formula	symmetry	method	result
GaC2N	P222_1, #17	PBEsol	unit cell volume (8 atoms) 65.68 Å³
Sr2TeF2	P-3m1	r2SCAN	unit cell volume (5 atoms) 122.3 Å³
ZrSeTe	P-3m1, #164	HSE06+D3(BJ)	unit cell volume (6 atoms) 154.4 Å³; volume per atom 25.74 Å³
Ta6W5Al	Immm, #71	MACE-MPA-0 (machine-learned potential)	unit cell volume 405.8 Å³; number of atoms in the cell 24; volume per atom 16.91 Å³
Hf2Ni4ZnGa	P-3m1, #164	PBEsol	unit cell volume 110.8 Å³; number of atoms in the cell 8
WNi2	Immm	r²SCAN-L	unit cell volume 73.95 Å³; number of formula units Z 2
Pb2HgWO6	R3, #146	r2SCAN	unit cell volume (hexagonal axes, 30 atoms) 449.1 Å³
FeAg	P4/mmm, #123	r2SCAN	unit cell volume 29.88 Å³; number of atoms in the cell 2; volume per atom 14.94 Å³
MgHgCdSe3	P3m1, #156	r2SCAN	unit cell volume 338.9 Å³; number of formula units Z 2
TiVO4	Pmn2_1, #31	PBE	unit cell volume (Z = 2) 124.5 Å³
HfGaS	P4/nmm	r2SCAN	unit cell volume 104.3 Å³; number of atoms in the cell 6
C18H18Bi2Br6S4	P-1, #2	r²SCAN+rVV10	unit cell volume (48 atoms) 696.5 Å³